First-principles data

Tl₂PbBr₄ in Cc, no. 9 by r²SCAN+rVV10 -> density 6.98 g/cm³, cohesive energy 2.95 eV/atom
BaZnBO₃ in R3̄m, no. 166 by HSE06+D3 -> volume 15.6 Å³/atom
BiRhTe in P2₁3, no. 198 by r²SCAN -> volume 23.6 Å³/atom
LiCuF₄ in I4/mcm, no. 140 by r²SCAN+rVV10 -> energy of formation -2.13 eV/atom
Sr2GeTeSe3 in Ama2 by r²SCAN -> density 4.55 g/cm³, energy above competing phases 34 meV/atom, cohesive energy 3.89 eV/atom
YCu₃Te₃ in R3̄, no. 148 by r²SCAN+rVV10 -> bulk modulus 56 GPa
Sc₂InAlN₄ in Cmmm, no. 65 by SevenNet-l3i5 (machine-learned potential) -> energy of formation -1.13 eV/atom
Cu₂ZrCl₆ in Cm, no. 8 by r²SCAN+rVV10 -> calculated band gap 2.14 eV
mackinawite (FeS) in P4/nmm by r²SCAN -> mean electron mass 1.81 m_e
SrCu4Sn2 in I4/mcm by GGA-PBE -> density 7.20 g/cm³, energy above competing phases 30 meV/atom, cohesive energy 3.37 eV/atom, states at Fermi level 0.31 per eV per atom
TiMoRu2As2 in P-4m2 by r²SCAN -> net moment 0.00 μB/atom
Ta₂Re in P3̄m1, no. 164 by r²SCAN -> net moment 0.00 μB/atom